Calculated properties

Q: What does r2SCAN meta-GGA give for ScRhGa2 (space group Cmcm, orthorhombic)?
A: The unscreened Drude plasma frequency ħω_p is 4.97 eV, the smallest principal value of unscreened ħω_p is 4.70 eV, the lowest plasmon energy is 15.60 eV, the −Re(ε)/Im(ε) at a wavelength of 633 nm is 0.25, the solar absorptance of an opaque sample is 41 % and the T_lum (film thickness 10 nm) is 33 %.

Q: What does r2SCAN meta-GGA give for ZrNiPdAl (space group P-3m1, trigonal)?
A: The unscreened Drude plasma frequency ħω_p is 4.23 eV, the smallest principal value of unscreened ħω_p is 3.35 eV, the lowest plasmon energy is 14.34 eV, the solar absorptance of an opaque sample is 47 %, the T_lum (film thickness 10 nm) is 28 % and the spectral width of the hyperbolic regime is 0.00 eV.

Q: What does r2SCAN meta-GGA give for Nb3Au2 (space group I4/mmm, tetragonal)?
A: The unscreened Drude plasma frequency ħω_p is 5.85 eV, the smallest principal value of unscreened ħω_p is 4.19 eV, the lowest plasmon energy is 13.54 eV, the −Re(ε)/Im(ε) at a wavelength of 633 nm is 0.40, the solar absorptance of an opaque sample is 34 % and the T_lum (film thickness 10 nm) is 19 %.

Task: estimate the r2SCAN meta-GGA result for Zr5Rh2Al4 (space group Pbam).
Answer: unscreened Drude plasma frequency ħω_p 2.66 eV, smallest principal value of unscreened ħω_p 1.37 eV, lowest plasmon energy 15.86 eV, solar absorptance of an opaque sample 41 %, T_lum (film thickness 10 nm) 19 % and spectral width of the hyperbolic regime 0.00 eV

Task: estimate the r2SCAN meta-GGA result for Cu6AuZn12 (space group R-3, rhombohedral).
Answer: unscreened Drude plasma frequency ħω_p 8.48 eV, smallest principal value of unscreened ħω_p 8.33 eV, lowest plasmon energy 12.34 eV, −Re(ε)/Im(ε) at a wavelength of 633 nm 0.85, solar absorptance of an opaque sample 21 % and T_lum (film thickness 10 nm) 21 %

Q: What does r2SCAN+rVV10 give for InGaBi (space group I4mm, tetragonal)?
A: The unscreened Drude plasma frequency ħω_p is 8.86 eV, the smallest principal value of unscreened ħω_p is 7.97 eV, the lowest plasmon energy is 12.23 eV, the −Re(ε)/Im(ε) at a wavelength of 633 nm is 0.91, the solar absorptance of an opaque sample is 17 % and the T_lum (film thickness 10 nm) is 9 %.

Q: What does r2SCAN meta-GGA give for HfNiZn (space group P-62m, hexagonal)?
A: The unscreened Drude plasma frequency ħω_p is 3.97 eV, the smallest principal value of unscreened ħω_p is 3.30 eV, the lowest plasmon energy is 15.43 eV, the solar absorptance of an opaque sample is 42 %, the T_lum (film thickness 10 nm) is 17 % and the spectral width of the hyperbolic regime is 0.00 eV.

Task: estimate the r2SCAN meta-GGA result for CuGa5 (space group I4/mcm, tetragonal).
Answer: unscreened Drude plasma frequency ħω_p 6.68 eV, smallest principal value of unscreened ħω_p 5.88 eV, lowest plasmon energy 14.39 eV, −Re(ε)/Im(ε) at a wavelength of 633 nm 1.1, solar absorptance of an opaque sample 17 % and T_lum (film thickness 10 nm) 8 %